Simulation summary

We ran DFT (r2SCAN) on RbRh(SO4)2 [C2/m] and found that its Vzz(S) is -2.58 ×10²¹ V/m², its EFG asymmetry (S) is 0.26, its magnitude of the S quadrupole coupling constant is 4.33 MHz and its maximum sulfur nuclear quadrupole resonance (NQR) frequency is 2.19 MHz. When alpha-AgVO₃ is calculated with DFT (r2SCAN), the Vzz(V) is -3.24 ×10²¹ V/m², the EFG asymmetry (V) is 0.25, the magnitude of the V quadrupole coupling constant is 4.08 MHz and the maximum vanadium nuclear quadrupole resonance (NQR) frequency is 0.868 MHz. We ran DFT (r2SCAN) on ZnAl₄As₄Se [R3m] and found that its Vzz(Zn) is -4.68 ×10²¹ V/m², its EFG asymmetry (Zn) is 0.00, its magnitude of the Zn quadrupole coupling constant is 13.8 MHz, its maximum zinc nuclear quadrupole resonance (NQR) frequency is 4.14 MHz, its Vzz(Se) is 4.41 ×10²¹ V/m² and its EFG asymmetry (Se) is 0.00. We ran DFT (r2SCAN) on Cu₂O₃ [R-3c] and found that its Vzz(Cu) is -0.40 ×10²¹ V/m², its EFG asymmetry (Cu) is 0.00, its magnitude of the Cu quadrupole coupling constant is 2.13 MHz, its maximum copper nuclear quadrupole resonance (NQR) frequency is 1.06 MHz, its Vzz(O) is -8.07 ×10²¹ V/m² and its EFG asymmetry (O) is 0.54. We ran r2SCAN+U on Ba₂FeReO₆ [I4/mmm] and found that its Vzz(Re) is -1.24 ×10²¹ V/m², its EFG asymmetry (Re) is 0.00, its magnitude of the Re quadrupole coupling constant is 58.1 MHz and its maximum rhenium nuclear quadrupole resonance (NQR) frequency is 17.4 MHz. We ran DFT (r2SCAN) on TaNb₆Ir [Cmmm] and found that its Vzz(Ta) is 19.5 ×10²¹ V/m², its EFG asymmetry (Ta) is 0.18, its magnitude of the Ta quadrupole coupling constant is 1491 MHz and its maximum tantalum nuclear quadrupole resonance (NQR) frequency is 318 MHz. When MgSnAsP [Cc] is calculated with r2SCAN+rVV10, the Vzz(Mg) is 0.54 ×10²¹ V/m², the EFG asymmetry (Mg) is 0.43, the magnitude of the Mg quadrupole coupling constant is 2.62 MHz, the maximum magnesium nuclear quadrupole resonance (NQR) frequency is 0.761 MHz, the Vzz(Sn) is 0.46 ×10²¹ V/m² and the EFG asymmetry (Sn) is 0.34. When Ca₆NiN₅ [P6₃/mcm] is calculated with DFT (r2SCAN), the Vzz(Ca) is 4.19 ×10²¹ V/m², the EFG asymmetry (Ca) is 0.18, the magnitude of the Ca quadrupole coupling constant is 4.14 MHz, the maximum calcium nuclear quadrupole resonance (NQR) frequency is 0.884 MHz, the Vzz(Ni) is -17.3 ×10²¹ V/m² and the EFG asymmetry (Ni) is 0.47. We ran DFT (r2SCAN) on Y2GaS [Cmcm] and found that its Vzz(Ga) is -4.72 ×10²¹ V/m², its EFG asymmetry (Ga) is 0.33, its magnitude of the Ga quadrupole coupling constant is 19.5 MHz, its maximum gallium nuclear quadrupole resonance (NQR) frequency is 9.95 MHz, its Vzz(S) is -3.04 ×10²¹ V/m² and its EFG asymmetry (S) is 0.20. When Ni₆SnGe [P-6m2] is calculated with DFT (r2SCAN), the Vzz(Sn) is -1.46 ×10²¹ V/m², the EFG asymmetry (Sn) is 0.00, the Vzz(Ge) is -2.48 ×10²¹ V/m², the EFG asymmetry (Ge) is 0.00, the magnitude of the Ge quadrupole coupling constant is 11.7 MHz and the maximum germanium nuclear quadrupole resonance (NQR) frequency is 1.96 MHz. When Au₄Zn₃ [R-3] is calculated with DFT (r2SCAN), the Vzz(Zn) is -1.31 ×10²¹ V/m², the EFG asymmetry (Zn) is 0.43, the magnitude of the Zn quadrupole coupling constant is 3.85 MHz and the maximum zinc nuclear quadrupole resonance (NQR) frequency is 1.12 MHz. When SrPdSbO₆ [P312] is calculated with DFT (r2SCAN), the Vzz(Sr) is -5.83 ×10²¹ V/m², the EFG asymmetry (Sr) is 0.00, the magnitude of the Sr quadrupole coupling constant is 43.0 MHz, the maximum strontium nuclear quadrupole resonance (NQR) frequency is 7.17 MHz, the Vzz(Sb) is 5.29 ×10²¹ V/m² and the EFG asymmetry (Sb) is 0.00. When IO₂F [P2₁2₁2₁] is calculated with r2SCAN+rVV10, the Vzz(I) is -65.2 ×10²¹ V/m², the EFG asymmetry (I) is 0.63, the magnitude of the I quadrupole coupling constant is 1085 MHz, the maximum iodine nuclear quadrupole resonance (NQR) frequency is 305 MHz, the Vzz(F) is 16.6 ×10²¹ V/m² and the EFG asymmetry (F) is 0.04. When Ca5AuSi2 [I4/mcm] is calculated with DFT (r2SCAN), the Vzz(Si) is -2.42 ×10²¹ V/m² and the EFG asymmetry (Si) is 0.68. We ran DFT (r2SCAN) on La3BeCrS7 [P63] and found that its Vzz(La) is 11.7 ×10²¹ V/m², its EFG asymmetry (La) is 0.47, its magnitude of the La quadrupole coupling constant is 58.1 MHz, its maximum lanthanum nuclear quadrupole resonance (NQR) frequency is 12.2 MHz, its Vzz(Be) is 0.036 ×10²¹ V/m² and its EFG asymmetry (Be) is 0.00. When Y₃Au₄Al₂ [Amm2] is calculated with DFT (r2SCAN), the Vzz(Al) is -0.56 ×10²¹ V/m², the EFG asymmetry (Al) is 0.69, the magnitude of the Al quadrupole coupling constant is 1.99 MHz and the maximum aluminum nuclear quadrupole resonance (NQR) frequency is 0.554 MHz.